potassium copper titanium sulfide (KCuTiS3) in Pnma, No. 62 by DFT (r2SCAN) => unit cell volume (Z = 4) 495.4 Å³
AlCdSbTe in Pmn21, No. 31 by r2SCAN+rVV10 => conventional cell volume 252.5 Å³, number of formula units Z 2, volume per atom 31.56 Å³
rubidium lutetium selenide (RbLuSe2) in R-3m, No. 166 by PET-OMAD-S (machine-learned potential) => unit cell volume (hexagonal axes) 344.5 Å³, number of atoms in the cell 12
VCrH3 in P4/nmm by DFT (r2SCAN) => unit cell volume 75.50 Å³, number of atoms in the cell 10, volume per atom 7.550 Å³
Ba3Mg4Cu2Ge6 in I4/mmm by DFT (r2SCAN) => unit cell volume 692.4 Å³, number of formula units Z 2, volume per atom 23.08 Å³
copper scandium aluminum oxide (Cu2ScAlO4) in C2/m, No. 12 by DFT (PBEsol) => volume of the conventional unit cell (16 atoms) 180.1 Å³, volume per atom 11.26 Å³
ordered CoSi0.25Ge0.75 in R3, No. 146 by MACE-MPA-0 (machine-learned potential) => cell volume (hexagonal axes, 24 atoms) 287.0 Å³
Li5GeN3 in Pmmn, No. 59 by r2SCAN+rVV10 => unit cell volume 161.5 Å³, number of atoms in the cell 18
ordered AlAs0.875P0.125 in Pmm2, No. 25 by PET-OMat-S (machine-learned potential) => unit cell volume 371.1 Å³, number of atoms in the cell 16, volume per atom 23.19 Å³
ordered Mg0.5Zn0.5As2 in F222, No. 22 by hybrid DFT (HSE06) => unit-cell volume (24 atoms) 545.3 Å³
scandium gold telluride (Sc4AuTe2) in I4/mcm, No. 140 by DFT (PBE) => unit cell volume 684.9 Å³, number of atoms in the cell 28, volume per atom 24.46 Å³
sodium cerium cadmium oxide (Na2CeCdO4) in P2/m, No. 10 by DFT (r2SCAN) => conventional cell volume 110.4 Å³, number of formula units Z 1, volume per atom 13.80 Å³